DFT results

AuTeH [P-1], neutral H vacancy (V(H)), 36-atom cell, μi = μi(pure element) by r²SCAN+D3(BJ) → defect formation enthalpy ΔHf 1.25 eV